compound & space group & method & remark & result \\
\hline
monoclinic Cu$_2$Pt & P2$_1$/m, No. 11 & GGA-PBEsol & - & unit cell volume 76.55 Å³; number of atoms in the cell 6 \\
monoclinic Fe$_4$Mn$_4$Ni$_2$PdPt & Cm, No. 8 & MACE-MPA-0 (machine-learned potential) & - & unit cell volume 304.0 Å³; number of atoms in the cell 24; volume per atom 12.67 Å³ \\
stannite-type CZGSe & - & r²SCAN & - & unit cell volume 348.2 Å³; number of formula units Z 2 \\
tetragonal Cu$_3$MnO$_4$ & P4$_2$/mmc, No. 131 & r2SCAN+U & - & unit cell volume (16 atoms) 181.6 Å³ \\
tetragonal ReSi$_4$Ti & P4/mmm, No. 123 & r²SCAN & - & unit cell volume 79.68 Å³; number of formula units Z 1 \\
pyrolusite (manganese dioxide) & - & GGA-PBEsol & not the ground state & unit cell volume 55.08 Å³; number of formula units Z 2 \\
C15 CaNi$_2$ & Fd-3m, No. 227 & GGA-PBE & - & unit cell volume (Z = 8) 373.5 Å³ \\
wurtzite magnesium selenide & P6$_3$mc, No. 186 & GGA-PBEsol & - & unit cell volume 104.6 Å³; number of formula units Z 2 \\
cubic Rb$_3$Se$_4$Ta & I-43m, No. 217 & HSE06 & - & unit cell volume (16 atoms) 594.7 Å³; volume per atom 37.17 Å³ \\
cubic Co$_4$Fe$_7$Si$_5$ & P-43m, No. 215 & r²SCAN & - & unit cell volume 170.1 Å³; number of atoms in the cell 16; volume per atom 10.63 Å³ \\
monoclinic Ag$_8$Au$_2$InSn & Cm, No. 8 & PET-OMat-S (machine-learned potential) & - & unit cell volume (Z = 2) 453.2 Å³ \\
orthorhombic CoFe$_2$Te$_3$ & Imm2, No. 44 & r²SCAN & - & unit cell volume 330.8 Å³; number of atoms in the cell 12 \\
orthorhombic Ba$_2$MnSe$_3$ & Pnma, No. 62 & r2SCAN+rVV10 & - & unit cell volume (24 atoms) 720.5 Å³ \\
tetragonal AlV$_5$W$_4$ & P4/mmm, No. 123 & r²SCAN & - & unit cell volume 144.5 Å³; number of formula units Z 1; volume per atom 14.45 Å³ \\
orthorhombic N$_3$Nb$_2$V & Immm, No. 71 & GGA-PBEsol & - & unit cell volume (Z = 2) 118.8 Å³ \\
mcbirneyite (copper(II) orthovanadate) & - & r²SCAN & - & unit cell volume 155.1 Å³; number of atoms in the cell 13 \\